Computed values

SrScFe2O5 (Pmma)
functional: r2SCAN meta-GGA
remark: another spin order may be lower
total magnetic moment: 0.68 μB per formula unit